Simulation summary

r²SCAN+U gives PuAgCl6 (space group R-3) an energy above hull (E_hull) of 65 meV atom⁻¹ and a calculated density of 4.27 g/cc.
r²SCAN+U gives CoCaF5 (space group C2/m) an energy above hull (E_hull) of 23 meV atom⁻¹ and a calculated density of 3.17 g/cc.
r²SCAN+U predicts that CoCrSbO6 (space group P42nm) has an energy above hull (E_hull) of 54 meV atom⁻¹, a calculated density of 6.08 g/cc and a ΔH_f (incl. SOC) of -1.636 eV/atom.
r2SCAN gives ZnCN2 (space group I-42d) an energy above hull (E_hull) of 0.0 meV atom⁻¹, a cohesive energy per atom of 4.81 eV/atom and a calculated density of 3.35 g/cc.
r2SCAN predicts that RaVS3 (space group Cmc21) has an energy above hull (E_hull) of 0.0 meV atom⁻¹, a cohesive energy per atom of 4.64 eV/atom, a calculated density of 5.10 g/cc and a ΔH_f (incl. SOC) of -1.639 eV/atom.
As measured, FeMoO4 (β (MnMoO4 type, monoclinic), C2/m) has a density of 4.368 g/cm³ (X-ray density). r²SCAN+U predicts that FeMoO4 (space group C2) has an energy above hull (E_hull) of 43 meV atom⁻¹ and a calculated density of 4.56 g/cc.
r²SCAN+rVV10 gives Sn3HgTl2Cl8 (space group R3m) an energy above hull (E_hull) of 154 meV atom⁻¹, a cohesive energy per atom of 2.88 eV/atom, a calculated density of 4.27 g/cc and a ΔH_f (incl. SOC) of -0.958 eV/atom.
r²SCAN+U+rVV10 gives BaMnCl6 (space group C2/c) an energy above hull (E_hull) of 0.0 meV atom⁻¹ and a calculated density of 3.19 g/cc.
r²SCAN+rVV10 predicts that CuKS (space group Pnma) has an energy above hull (E_hull) of 24 meV atom⁻¹, a cohesive energy per atom of 3.54 eV/atom and a calculated density of 2.61 g/cc.
r²SCAN+rVV10 gives C14H16FeN2O6 (space group P21/c) an energy above hull (E_hull) of 154 meV atom⁻¹, a cohesive energy per atom of 4.95 eV/atom and a calculated density of 1.74 g/cc.
r²SCAN+rVV10 gives NbTe4I (space group P21/c) an energy above hull (E_hull) of 0.0 meV atom⁻¹, a cohesive energy per atom of 3.42 eV/atom, a calculated density of 6.05 g/cc and a ΔH_f (incl. SOC) of -0.373 eV/atom.
r²SCAN+rVV10 predicts that C6H18O6OsP3S6 (space group C2/c) has an energy above hull (E_hull) of 163 meV atom⁻¹, a cohesive energy per atom of 4.08 eV/atom, a calculated density of 2.32 g/cc and a ΔH_f (incl. SOC) of -0.507 eV/atom.